Simulation summary

Cu₂Hg₂SnSe₅ [No. 20] was studied in r2SCAN+rVV10, where its unit cell volume (Z = 8) equals 2016 Å³.